Computed values

formula & space group & theory & result \\
\hline
CuPSe$_3$ & P$\bar{3}$1m & r²SCAN & volume of the conventional unit cell 229.8 Å³; number of atoms in the cell 10 \\
PbHg4Te5 & I-4m2 & PET-OMat-S (machine-learned potential) & cell volume (20 atoms) 784.6 Å³ \\
RuZn$_3$ & P6$_3$/mmc & HSE03 & volume of the unit cell 109.7 Å³; number of formula units Z 2 \\
NaAsSe2 & Pbca & LDA & unit cell volume (Z = 16) 1524 Å³ \\
platinum dibismuthide (PtBi$_2$) & P31m & r²SCAN & unit cell volume 241.4 Å³; number of atoms in the cell 9; volume per atom 26.82 Å³ \\
GaZn$_3$Pd$_2$Ir$_4$Fe$_2$Ti$_4$ & Fmm2 & MACE-MPA-0 (machine-learned potential) & unit cell volume (64 atoms) 903.7 Å³ \\
Ir$_4$NiCo & Cmc2$_1$ & r²SCAN & unit cell volume (24 atoms) 316.3 Å³ \\
Ni$_5$CaAs$_2$ & Immm & r²SCAN & volume of the conventional unit cell 222.6 Å³; number of formula units Z 2 \\
PdNi & R$\bar{3}$m & GGA-PBEsol & unit-cell volume (hexagonal axes) 76.45 Å³; number of formula units Z 3 \\
NiAs-type nickel(II) telluride & - & GGA-PBE & unit cell volume 74.33 Å³; number of formula units Z 2; volume per atom 18.58 Å³ \\
Sn3S4Se2 & P3m1 & rVV10 & unit cell volume (9 atoms) 222.4 Å³ \\
ZnCd$_2$Se$_2$S & Cmc2$_1$ & r2SCAN+rVV10 & unit cell volume 601.0 Å³; number of formula units Z 4 \\